First-principles data

Compound & Symmetry & Theory & Result \\
\hline
K$_6$Mo$_4$O$_{21}$U$_2$ & P-1 & r2SCAN & elastic constant C$_{44}$ 11.5 GPa; elastic constant C$_{55}$ 11.6 GPa; elastic constant C$_{66}$ 7.4 GPa; elastic constant C$_{14}$ 0.7 GPa; elastic constant C$_{15}$ -8.0 GPa; elastic constant C$_{16}$ -1.6 GPa \\
F$_3$HgRb & Pnma & HSE06 & calculated direct band gap 4.05 eV; theoretical density 6.08 g/cc; decomposition energy ΔE$_d$ (compound minus competing phases) 25 meV atom⁻¹ \\
Cs$_2$MnNp$_2$S$_6$ & C2/m & r2SCAN+rVV10 & cesium electric field gradient (V$_{zz}$) -14.5 ×10²¹ V/m²; EFG asymmetry (Cs) 0.03; magnitude of the Cs quadrupole coupling constant 1.20 MHz; highest-frequency Cs NQR line 0.257 MHz; manganese electric field gradient (V$_{zz}$) 1.11 ×10²¹ V/m²; EFG asymmetry (Mn) 0.55 \\
ScNi4Zn8 & I4/mmm & r2SCAN & ratio of absorption cross-section to particle volume for a small sphere suspended in water at wavelengths of 400 to 700 nm 15 μm²/μm³; ratio of absorption cross-section to particle volume for a small sphere suspended in water at wavelengths of 700 to 1350 nm 5.7 μm²/μm³ \\